DFT results

Rb2CaNiCl6 in R-3m was studied in r²SCAN+U+rVV10, where its field gradient Vzz (Ca) equals -0.81 ×10²¹ V/m², its field gradient's asymmetry (Ca) equals 0.01, its quadrupole coupling size (Ca) equals 0.802 MHz and its highest NQR line (Ca) equals 0.172 MHz.

ZrTeSe4 in C2/m was studied in rVV10, where its bulk modulus equals 33 GPa.

Within r²SCAN+rVV10, YPSe3S in P-1 is found to have an elastic constant (C45) of 0.5 GPa, an elastic constant (C46) of -2.3 GPa and an elastic constant (C56) of 2.8 GPa.

H(i) in RbSb2 in C2/m was studied in r²SCAN+rVV10 with HSE06 band edges, where its transition level above valence band (+1/-1) equals 0.51 eV and its transition level below conduction band (+1/-1) equals 0.37 eV.

Within DFT (r2SCAN), Zr3RuRh2Ga3 in P-62m is found to have a quadrupole coupling size (Ga) of 20.3 MHz and a highest NQR line (Ga) of 10.3 MHz.

C4H8AsOPS2 in P-1 was studied in r²SCAN+rVV10, where its elastic constant (C11) equals 29.0 GPa, its elastic constant (C12) equals 8.4 GPa, its elastic constant (C13) equals 7.5 GPa, its elastic constant (C22) equals 28.3 GPa, its elastic constant (C23) equals 8.5 GPa and its elastic constant (C33) equals 27.3 GPa.

chalcopyrite CdSiP2 was studied in PBE0, where its theoretical band gap equals 2.7 eV. Measurements on it find a band gap of 2.2 eV (chalcopyrite, 0 K).

NaDyS2 in R-3m (at 300 K) was studied in DFT (r2SCAN), where its cubic forces at classical thermal displacements percent of harmonic equals 20, its four phonon percent of heat carrying phonons scattering equals 10 and its tunnelling percent of conductivity equals 2.

Within HSE06+BSE, ZnGa2GeN4 in I-42m is found to have a refractive index at 589 nm with excitons of 2.430.

Within r²SCAN+rVV10 shifted to the HSE06 gap, K2YbI4 in I4/mmm is found to have an onset of direct absorption at 1 per μm of 3.10 eV, a theoretical onset above band gap of 0.04 eV, an onset of direct absorption at 10 per μm of 3.98 eV, a direct absorption at 589 nm of 0.00 per μm and an efficiency of an ideal solar cell 0.5 μm thick by direct absorption of 3.4 %.

SrRuGe3 in P63/mmc was studied in DFT (r2SCAN), where its electrons per atom (filled shells, Ru 4d) equals 7.5, its band centre from the Fermi level (filled shells, Ru 4d) equals -2.28 eV, its electrons per atom (filled shells, Ge 4s) equals 1.5, its band centre from the Fermi level (filled shells, Ge 4s) equals -8.53 eV, its electrons per atom (filled shells, Ge 4p) equals 2.9 and its band centre from the Fermi level (filled shells, Ge 4p) equals -2.84 eV.

Co(0001) on ScPO4(100) (zircon structure) was studied in r²SCAN+rVV10 (remark: this method failed a lab check: a work of adhesion's change between two substrates), where its work of separation equals 0.77 J/m², its work of adhesion (at most twice the metal's surface energy) equals 0.77 J/m² and its contact angle equals 134 degrees.

Mg2PdCuGa4 in Amm2 was studied in DFT (r2SCAN), where its bulk modulus equals 91 GPa.

BaAu2SnS4 in C2221 was studied in HSE06+SOC, where its undoped Seebeck coefficient (a, 900 K) equals -332 μV/K, its undoped Seebeck coefficient (b, 900 K) equals 132 μV/K and its undoped Seebeck coefficient (c, 900 K) equals 107 μV/K.

Within hybrid DFT (HSE06), As2Te2Se in C2/m is found to have a theoretical least direct gap of 1.06 eV.

pyrite-type GeN2 in Pa-3 (+1% biaxial strain in the (001) plane) was studied in HSEsol, where its theoretical smallest direct gap equals 4.126 eV.

Within DFT (r2SCAN), SrB2O4 in Pbcn is found to have a nearest neighbours (B–O) of 1.33 Å and a nearest neighbours (Sr–O) of 2.52 Å.

Within DFT (r2SCAN), GeV4Te4S4 in F-43m is found to have a distance to the next valence band of its spin of 0.01 eV.

Within DFT (PBEsol), Sc4GaAlN2 in P-6m2 is found to have a density of states within about 0.2 eV of the Fermi level of 0.553 states/eV per atom, a shear modulus (Hill average) of 79.69 GPa, a Young's modulus (Hill average) of 193.9 GPa, an elastic constant C11 of 224.4 GPa, an elastic constant C12 of 63.85 GPa and an elastic constant C13 of 55.30 GPa.

Within hybrid DFT (HSE06), S vacancy in SrYAgS3 in Pnma (site 4c at 0.12 0.25 0.87) (remark: further charges may be stable) is found to have a transition level above valence band (+2/0) of 0.72 eV and a transition level below conduction band (+2/0) of 1.67 eV.

Within r²SCAN+U shifted to the HSE06 gap, Co2MnPaO6 in P1 is found to have an onset of direct absorption at 1 per μm of 2.93 eV, a theoretical onset above band gap of 0.26 eV, an onset of direct absorption at 10 per μm of 4.27 eV, a direct absorption at 589 nm of 0.00 per μm and an efficiency of an ideal solar cell 0.5 μm thick by direct absorption of 4.9 %.

YNi2Cu4 in I4/mmm was studied in DFT (r2SCAN), where its states at the Fermi level equals 0.43 per eV per atom.

Te(Bi) in kawazulite (Bi2Te2Se) was studied in hybrid DFT (HSE06) (remark: further charges may be stable), where its transition level above valence band (+1/0) equals 0.71 eV and its transition level below conduction band (+1/0) equals 0.00 eV.

Within r²SCAN+rVV10, amorphous Si0.37B0.33Al0.3Ox (remark: a learned potential made the glass) is found to have a Cahill-Pohl minimum thermal conductivity at 300 K of 1.0 W/(m K), a Cahill-Pohl minimum thermal conductivity at high temperature of 1.2 W/(m K), a longitudinal speed of sound of 5.47 km/s and a transverse speed of sound of 3.17 km/s.

Within DFT (r2SCAN), La4Cu6MgS10 in P-1 is found to have an electron Frohlich coupling of 1.41, an electron polaron binding of 46 meV, an electron polaron mass of 1.2 m_e, a hole Frohlich coupling of 1.51, a hole polaron binding of 49 meV and a hole polaron mass of 1.4 m_e.

Within DFT (r2SCAN), Mg5Al6O14 in P2/m is found to have a volume of 9 Å³ per atom.

Within DFT (r2SCAN), AcAg2Ge2 in I4/mmm is found to have a reflectance (450 nm) of 44 %, a reflectance (550 nm) of 43 %, a reflectance (633 nm) of 44 % and a reflectance (650 nm) of 44 %.

Sc3AsSe in P21/m was studied in DFT (r2SCAN), where its nearest neighbours (Sc–Se) equals 2.66 Å and its nearest neighbours (Sc–As) equals 2.74 Å.

Ca3PdGa3 in C2/m was studied in DFT (r2SCAN), where its unscreened plasma energy of free electrons equals 2.73 eV, its least unscreened plasma energy over polarisations equals 1.99 eV, its lowest plasmon equals 12.25 eV, its plasmonic quality −ε1/ε2 at 633 nm equals 0.54, its sunlight absorbed by an opaque piece equals 39 % and its daylight through a 10 nm film equals 34 %.

HfWMn2 in P4/mmm was studied in DFT (r2SCAN), where its states at the Fermi level equals 0.25 per eV per atom.

Within rVV10, Re2Pt2Se5Te3 in P3m1 is found to have a density of 8.988 g/cm³, a mean distance to the nearest neighbour of 2.635 Å, a lattice constant a of 3.813 Å, a lattice constant c of 22.60 Å and a mean distance from the Re site to its 6 nearest neighbours of 2.677 Å.

Cu10Al3 in P63/m was studied in DFT (r2SCAN), where its resistivity times mean free path along worst axis equals 11.9 ×10⁻¹⁶ Ω m².